DFT results

Zr4GaSnC2 in P-6m2 by r2SCAN -> NN Zr–C separation 2.31 angstrom, NN Zr–Ga separation 2.97 angstrom, NN Zr–Sn separation 3.11 angstrom
nickel trichloride in P312, no. 149 by r2SCAN+U+rVV10 -> NN Ni–Cl separation 2.23 angstrom
columbite-type iron(II) tantalate by r2SCAN+U -> NN Ta–O separation 1.82 angstrom, NN Fe–O separation 2.06 angstrom
Ti4Nb4Ru in Fmmm by r2SCAN -> NN Ti–Ru separation 2.67 angstrom, NN Nb–Nb separation 2.73 angstrom, NN Ti–Nb separation 2.78 angstrom
SnScLa in I4/mmm, no. 139 by r2SCAN -> NN Sc–Sn separation 3.08 angstrom, NN La–Sn separation 3.37 angstrom
GaIrMn in P-62m, no. 189 by r2SCAN -> NN Ir–Ga separation 2.54 angstrom, NN Mn–Ir separation 2.68 angstrom
Rb2TlNpS4 in P2/m by r2SCAN+rVV10 -> NN Np–S separation 2.54 angstrom, NN Tl–S separation 3.03 angstrom, NN Rb–S separation 3.21 angstrom
AgZn2InTe4 in I-42m by r2SCAN+rVV10 -> NN Zn–Te separation 2.65 angstrom, NN Ag–Te separation 2.75 angstrom, NN In–Te separation 2.79 angstrom
Zn3Pd12Ta in P4/mmm, no. 123 by r2SCAN -> NN Pd–Zn separation 2.70 angstrom, NN Pd–Pd separation 2.74 angstrom, NN Ta–Pd separation 2.74 angstrom
InTbCaBr6 in P-31c, no. 163 by r2SCAN+rVV10 -> NN Tb–Br separation 2.81 angstrom, NN Ca–Br separation 2.88 angstrom, NN In–Br separation 3.25 angstrom
VCs2Cl4F2 in C2/m, no. 12 by r2SCAN+U+rVV10 -> NN V–F separation 1.78 angstrom, NN V–Cl separation 2.35 angstrom, NN Cs–F separation 3.14 angstrom
Mg5Zn3 in C2/m by r2SCAN -> NN Mg–Mg separation 2.67 angstrom, NN Zn–Zn separation 2.68 angstrom, NN Mg–Zn separation 2.80 angstrom
ZnPtRuMn in F-43m, no. 216 by r2SCAN -> NN Mn–Pt separation 2.62 angstrom, NN Ru–Zn separation 2.62 angstrom
Pm2TeS2 in P-3m1, no. 164 by r2SCAN+rVV10 -> NN Pm–S separation 2.76 angstrom, NN Pm–Te separation 3.35 angstrom
AlZnIr2Fe2Ti2 in P-4m2, no. 115 by r2SCAN -> NN Ir–Al separation 2.57 angstrom, NN Ti–Ir separation 2.57 angstrom, NN Fe–Zn separation 2.59 angstrom, NN Ti–Fe separation 2.59 angstrom
VNaKSe3 in C2/c, no. 15 by r2SCAN+rVV10 -> NN V–Se separation 2.28 angstrom, NN Na–Se separation 2.80 angstrom, NN K–Se separation 3.41 angstrom
PbMn3P3O12 in Imma, no. 74 by r2SCAN+U -> NN P–O separation 1.52 angstrom, NN Mn–O separation 1.95 angstrom, NN Pb–O separation 2.62 angstrom
CeClF2 in Cmcm, no. 63 by r2SCAN+U -> NN Ce–F separation 2.43 angstrom, NN Ce–Cl separation 2.88 angstrom
Au3Pd3Sc in R-3, no. 148 by r2SCAN -> NN Sc–Pd separation 2.75 angstrom, NN Pd–Au separation 2.81 angstrom
Ir3Si7 in Im-3m, no. 229 by r2SCAN -> NN Si–Si separation 2.37 angstrom, NN Ir–Si separation 2.46 angstrom
VSr2Cl6 in P2_1/c, no. 14 by r2SCAN+U+rVV10 -> NN V–Cl separation 2.46 angstrom, NN Sr–Cl separation 2.90 angstrom
Ag2La2Sr in Cmcm, no. 63 by r2SCAN -> NN La–Ag separation 3.18 angstrom, NN Sr–Ag separation 3.36 angstrom
Co2Tl3F7 in C2, no. 5 by r2SCAN+U+rVV10 -> NN Co–F separation 2.01 angstrom, NN Tl–F separation 2.69 angstrom
InPdF6 in P-1, no. 2 by r2SCAN -> NN Pd–F separation 1.96 angstrom, NN In–F separation 2.03 angstrom